LiMg2ReH6 (R-3m) | r²SCAN shifted to the HSE06 gap | refractive index at long wavelengths: 2.26 | electronic permittivity: 5.09 | refractive index at 589 nm: 2.38 | birefringence at long wavelengths: 0.178 | birefringence at 589 nm: 0.231 | Abbe number: 12
Au7Cu2 (P-31m) | DFT-r2SCAN | shear modulus: 24.4 GPa | Young's modulus: 69.6 GPa | Poisson ratio: 0.42 | density: 17 g/cm³ | hydrostatic bulk modulus: 153 GPa | universal anisotropy index: 1.3
Ca5Al5Bi (P-6m2) | DFT-r2SCAN | elastic constant (C11): 81.7 GPa | elastic constant (C12): 27.3 GPa | elastic constant (C13): 21.6 GPa | elastic constant (C33): 85.0 GPa | elastic constant (C44): 19.6 GPa
IrMnMoSi (F-43m) | DFT-r2SCAN | elastic constant (C11): 371 GPa | elastic constant (C12): 172 GPa | elastic constant (C44): 126 GPa
Mg4Cu3 (I4/mmm) | DFT-r2SCAN | unscreened plasma energy of free electrons: 7.32 eV | least unscreened plasma energy over polarisations: 7.04 eV | lowest plasmon: 11.73 eV | plasmonic quality −ε1/ε2 at 633 nm: 1.2 | sunlight absorbed by an opaque piece: 21 % | daylight through a 10 nm film: 22 %
Pt2Mn2O7 (Fd-3m) | r²SCAN+U | permittivity at 633 nm (ε1): 4.2 | permittivity at 633 nm (ε2): 3.7
non-crystalline silicon-oxygen (33.3 at.% Si and 66.7 at.% O), Se_Si center, site-to-site average | DFT-r2SCAN (remark: the same calculation in HSE06 failed its lab check; a learned potential made the glass) | transition level above valence band (+2/+1): -0.21 eV | transition level above valence band (+1/0): 0.57 eV | transition level above valence band (0/-1): 4.60 eV
Bi8Se3 (R-3m), (0001) face, top layer Bi, then Bi, Bi, Bi and Bi | r²SCAN+rVV10 | work function: 4.0 eV
VSe2O6 (P21/c), at a temperature of 600 K | r²SCAN+U | lattice thermal conductivity (a): 2.9 W/(m K) | lattice thermal conductivity (b): 1.6 W/(m K) | lattice thermal conductivity (c): 2.2 W/(m K)
trigonal Mg3Nb6O11(10-10) covered by cubic hafnium oxide (111), coincidence cell 2 | r²SCAN+rVV10 with HSE06 band edges | valence offset (film less substrate): -3.63 eV | conduction offset (film less substrate): 0.619 eV
KGeSb (P63mc), temperature: 300, bands: hse06, carriers: electrons, doping: 19 | AMSET without the carriers' screening of phonons (r²SCAN's bands fitted to HSE06's, with spin-orbit coupling) | mobility of electrons at 300 K by AMSET: 340 cm²/(V s) | mobility of electrons at 300 K by AMSET along the second-best axis: 428 cm²/(V s) | share of polar phonons in the pure crystal's scattering of electrons at 300 K: 87 % | rate at which polar phonons scatter electrons in the pure crystal at 300 K: 19.9 per ps | mobility with 10¹⁹ electrons per cm³ at 300 K by AMSET: 212 cm²/(V s) | conductivity with 10¹⁹ electrons per cm³ at 300 K by AMSET: 339 S/cm
Fm-3m ThN(100) on Fm-3m YB12(100) | r²SCAN+rVV10 | work of separation: 3.82 J/m² | shortest distance across: 1.55 Å | contact potential: -2.56 eV
Mn2NiTe4 (C2/m) | DFT-r2SCAN | plasma frequency: 3.18 eV | rms Fermi velocity: 5.25 ×10⁵ m/s | resistivity times mean free path: 27.8 ×10⁻¹⁶ Ω m² | lowest plasma frequency: 2.88 eV | highest plasma frequency: 3.50 eV | resistivity times mean free path along best axis: 24.0 ×10⁻¹⁶ Ω m²
AgAuIn2 (P4/mmm), at 10 GPa | MACE-MPA-0 (machine-learned potential) | volume: 19 Å³/atom
SnCa2O2Se2 (C2/m) | r²SCAN shifted to the HSE06 gap | calculated onset above band gap: 0.76 eV | onset of direct absorption at 10 per μm: 3.54 eV | direct absorption at 589 nm: 0.00 per μm | efficiency of an ideal solar cell 0.5 μm thick by direct absorption: 4.3 %
LuGdO3 (P-3m1), superlattice with a 2 + 2 repeat | DFT-r2SCAN | largest spin moment on one atom: 6.749 μB